DFT results

Q: What does DFT (r2SCAN) give for Y4PdPt2 (R-3m)?
A: The energy above hull is 53 meV/atom, the cohesive energy is 5.59 eV/atom, the states at Fermi level is 0.74 per eV per atom, the unenhanced Sommerfeld coefficient is 12.25 mJ/(mol K²), the density is 8.53 g/cm³ and the formation energy with spin-orbit coupling is -1.022 eV/atom.

Q: What does DFT (r2SCAN) give for Zr5FePt2 (Pbam)?
A: The energy above hull is 80 meV/atom, the cohesive energy is 6.14 eV/atom, the states at Fermi level is 0.96 per eV per atom, the unenhanced Sommerfeld coefficient is 18.08 mJ/(mol K²), the density is 9.47 g/cm³ and the formation energy with spin-orbit coupling is -0.585 eV/atom.